| formula | theory | calculated bandgap of Ge [eV] |
|---|---|---|
| Si0.46875Ge0.40625Sn0.125/Ge on Ge(001) | HSE06 with spin–orbit coupling | 0.716 |